{"formula": "TiNiCu", "sg": "Pnma", "xc": "DFT-r2SCAN", "interband ε_2 at 0.5 eV": 21, "interband ε_2 at 0.75 eV": 20, "interband ε_2 at 1 eV": 16, "interband ε_2 at 1.25 eV": 17, "interband ε_2 at 1.5 eV": 22, "interband ε_2 at 2 eV": 21}